1. TiZrSi (#129): MACE-MPA-0 (machine-learned potential) unit-cell volume (6 atoms) 106.7 Å³
2. VNbS<sub>4</sub> (#57): r2SCAN+rVV10 cell volume V 448.3 Å³, number of formula units Z 4
3. Sc2SeS (R3m): r²SCAN unit-cell volume (hexagonal axes) 228.5 Å³, number of atoms in the cell 12
4. Gd<sub>2</sub>SeS (#166): SevenNet-l3i5 (machine-learned potential) unit cell volume (hexagonal axes) 281.7 Å³, number of formula units Z 3